{"formula": "ZrSi2(010)/Si(001) contact with P dopant atoms on interfacial Si sites", "case": "2D concentration of 1.69×10¹⁴ atoms per cm²", "xc": "r2SCAN", "remark": "an idealized interface; this method failed its lab check", "ΔSBH for electrons (doped − undoped) [eV]": -0.05}
{"formula": "Mn2GaN", "sg": "C2/m", "xc": "r2SCAN", "interband contribution to ε2 at 0.5 eV": 83, "interband contribution to ε2 at 0.75 eV": 54, "interband contribution to ε2 at 1 eV": 40, "interband contribution to ε2 at 1.25 eV": 31, "interband contribution to ε2 at 1.5 eV": 25, "interband contribution to ε2 at 2 eV": 19}
{"formula": "GaVO4", "sg": "Cmcm", "xc": "r2SCAN", "elastic tensor component C11 [GPa]": 282, "elastic tensor component C12 [GPa]": 95.8, "elastic tensor component C13 [GPa]": 68.0, "elastic tensor component C22 [GPa]": 156, "elastic tensor component C23 [GPa]": 52.7, "elastic tensor component C33 [GPa]": 180}
{"formula": "Sr2Pb2YCu3O8", "sg": "Pmna", "xc": "r2SCAN", "total magnetic moment per atom [μB/atom]": 0.00}
{"formula": "K3Ag(SO4)2", "sg": "P-3m1", "xc": "r2SCAN", "avg. Bader vol. (K) [Å^3]": 18.8, "avg. Bader vol. (Ag) [Å^3]": 18.1, "avg. Bader vol. (S) [Å^3]": 3.5, "avg. Bader vol. (O) [Å^3]": 15.9}
{"formula": "C12H13F3N2O5", "sg": "P1", "xc": "r2SCAN+rVV10", "shortest H–N bond length [Å]": 1.02, "shortest H–O bond length [Å]": 1.04, "shortest C–H bond length [Å]": 1.08, "shortest C–O bond length [Å]": 1.21, "shortest C–F bond length [Å]": 1.34, "shortest C–N bond length [Å]": 1.34}
{"formula": "Fm-3m LiF(100) on F-43m ZnS(100), fit 2", "xc": "r2SCAN+rVV10", "ideal work of separation [J m-2]": 0.442, "shortest interatomic distance across the interface [Å]": 2.15, "interfacial dipole shift [eV]": -1.11}
{"formula": "Zr3Sn", "sg": "Cmcm", "xc": "r2SCAN", "bulk elastic modulus [GPa]": 104}